Calculated properties

When LaPr₄GaH₄ [P3̄m1] is calculated with DFT (PBEsol), the bulk modulus is 40 GPa.
When CdHfO₃ [R3̄] is calculated with MACE-MPA-0 (machine-learned potential), the bulk modulus is 135 GPa.
When Ti₄GaN₂ [Cmcm] is calculated with r2SCAN meta-GGA, the bulk modulus is 195 GPa.
When Ag₂Cu₅ [I4/mmm] is calculated with DFT (PBEsol), the bulk modulus is 148 GPa.